According to DFT-PBEsol, cubic Al1 Ir7 (space group Fm-3m, #225) has an electronic density of states near the Fermi level (within about 0.4 eV) of 0.812 states/eV per atom.
At the r²SCAN with HSE06 band edges level, an O vacancy in monoclinic Ba2 Ca1 O6 U1 (space group C2/m, #12) (8j site at (0.04, 0.26, 0.31)) (remark: further charges may be stable) shows a free-to-bound emission linewidth at 300 K (hole capture in charge state +1) of 0.57 eV.
According to TM, hexagonal Ga2 Sc1 (space group P6/mmm, #191) has a calculated band-gap energy of 0.00 eV.
According to DFT (r2SCAN), Ti2Pd2Zn (space group P4/mbm) has a principal EFG component Vzz at the Ti site of -3.37 ×10²¹ V/m², a quadrupole asymmetry parameter for titanium of 0.46, an absolute value of eQV_zz/h at the titanium nucleus of 20.1 MHz, a max. NQR freq. (Ti) of 4.22 MHz, a principal EFG component Vzz at the Pd site of 7.24 ×10²¹ V/m² and a quadrupole asymmetry parameter for palladium of 0.02.